Calculated properties

When Ag(001) on BaF2(110) (fluorite structure) is calculated with r2SCAN+rVV10 (remark: this method failed a lab check: a work of adhesion's change between two substrates), the ideal work of separation is 0.35 J/m2, the W_adh (upper limit 2 × metal surface energy) is 0.35 J/m2 and the Young–Dupré contact angle is 137 deg.